r2SCAN meta-GGA run on monoclinic MnTiVSe2S2 (space group Cm) finished: elastic constant C46 = -7.9 GPa
r2SCAN meta-GGA run on pyrite IrO2 finished: elastic constant C11 = 500 GPa, elastic constant C12 = 233 GPa, elastic constant C44 = 178 GPa